Simulation summary

compound  symmetry  method  result
hexagonal Pr2MgNiO6 (praseodymium magnesium nickel oxide)  P6_3mc  r²SCAN  cell volume V (20 atoms) 228.8 Å³
kotulskite (palladium monotelluride)  -  SCAN+rVV10  cell volume V 84.06 Å³; number of formula units Z 2